Calculated properties

## In2LiIr [Fm-3m]
PET-MAD-S 1.6 (machine-learned potential) results
volume of the unit cell (Z = 4): 271.6 Å³